First-principles data

Within DFT (r2SCAN), ZnSrTe2 in P2_1/c, monoclinic is found to have a volume of 34 Å³/atom.